Calculations on the (10-13) Bi<sub>4</sub>SnPo<sub>7</sub> surface (No. 164) with r2SCAN+rVV10 yield an E<sub>surf</sub> of 0.42 J m-2. With r2SCAN meta-GGA, we obtain for Ce3Pd4Si4 (Immm) a d ln μ/d ln V of the magnetic moment μ of 1.31 and a bulk modulus −V(∂P/∂V) of 99.8 GPa. With r2SCAN+U+rVV10, we obtain for InVBF<sub>6</sub> (No. 1) a net spin moment of 0.33 μB/atom. With r2SCAN+U, we obtain for Ni<sub>2</sub>Mn<sub>3</sub>NbP<sub>6</sub>O<sub>24</sub> (No. 1) an average atomic basin volume of nickel from Bader analysis of 10.5 Å³, an average atomic basin volume of manganese from Bader analysis of 7.7 Å³, an average atomic basin volume of niobium from Bader analysis of 8.9 Å³, an average atomic basin volume of phosphorus from Bader analysis of 2.8 Å³ and an average atomic basin volume of oxygen from Bader analysis of 15.0 Å³. With DD-RSH-CAM, we obtain for a missing S atom in In<sub>2</sub>Bi<sub>4</sub>S<sub>9</sub> (No. 165) (Wyckoff 6f, x = 0.28, y = 0, z = 0.25) (remark: further charges may be stable) a (2+/0) CTL above the VBM of 1.11 eV and a (2+/0) CTL below the CBM of 0.13 eV. With r2SCAN meta-GGA, we obtain for SnZn<sub>2</sub>Hf<sub>2</sub> (No. 65) an electron occupation of the 5p subshell per tin atom of 3.1 and a band center ε_5p − E<sub>F</sub> of occupied Sn states of -3.77 eV. With r2SCAN meta-GGA, we obtain for the Mössbauer signal from 237Np nuclei in Np<sub>2</sub>K<sub>5</sub>F<sub>12</sub> (No. 2) a Np isomer shift relative to NpAl<sub>2</sub> of 14 mm/s. With r2SCAN meta-GGA, we obtain for Ga<sub>5</sub>Co<sub>2</sub>Ca (No. 71) a L* of 76, a color coordinate a* of 2, a b* of 7 and a CIELAB chroma of 7. With r2SCAN meta-GGA, we obtain for AlY<sub>2</sub>Si (No. 26) an E<sub>form</sub> of -0.73 eV atom⁻¹. With r2SCAN meta-GGA, we obtain for PuNi<sub>2</sub>K<sub>2</sub>S<sub>4</sub> (No. 12) a plasma frequency ω<sub>p</sub> of 1.07 eV, a Fermi velocity v<sub>F</sub> (rms) of 1.47 ×10⁵ m/s, a product of resistivity and mean free path of 76.3 ×10⁻¹⁶ Ω m², a smallest intraband plasma frequency of 0.04 eV, an ω<sub>p</sub>,max of 1.38 eV and a ρλ along the most favorable axis of 46.1 ×10⁻¹⁶ Ω m². Calculations on Pd2InGe (P21/m) with r2SCAN meta-GGA yield a PDOS(E<sub>F</sub>) of palladium 4d orbitals per eV per atom of Pd of 0.24, a PDOS(E<sub>F</sub>) of indium 5s orbitals per eV per atom of In of 0.072, a PDOS(E<sub>F</sub>) of indium 5p orbitals per eV per atom of In of 0.36, a PDOS(E<sub>F</sub>) of germanium 4s orbitals per eV per atom of Ge of 0.061 and a PDOS(E<sub>F</sub>) of germanium 4p orbitals per eV per atom of Ge of 0.54. Calculations on Nb5Si3 on AlSb(110) with r2SCAN with HSE06 band edges (remark: this method failed its lab check) yield an n-SBH of 0.78 eV and a p-SBH of 0.79 eV. With HSE06 hybrid DFT, we obtain for TaTlSr<sub>2</sub>O<sub>6</sub> (No. 225) a calculated smallest direct gap of 4.819 eV, a G<sub>VRH</sub> of 50.12 GPa, an E<sub>Hill</sub> of 135.8 GPa, a C<sub>11</sub> of 261.6 GPa, a C<sub>12</sub> of 102.1 GPa and a C<sub>44</sub> of 36.39 GPa. With r2SCAN meta-GGA, we obtain for the (1 1 0) Al<sub>4</sub>Co<sub>5</sub>Mn surface (No. 123) (terminated by Al4Co5Mn over Al4Co5Mn) a Co surface-atom displacement along the outward normal, referenced to the slab center of 0.02 Å, a Mn surface-atom displacement along the outward normal, referenced to the slab center of 0.00 Å and an Al surface-atom displacement along the outward normal, referenced to the slab center of 0.03 Å. With r2SCAN meta-GGA, we obtain for Sm3MgAlS7 (P63) an E<sub>form</sub> of -2.06 eV atom⁻¹. Calculations on r-boron nitride (No. 160) (under 4 GPa) with r2SCAN+rVV10 yield a change in cell volume of -7.100 %.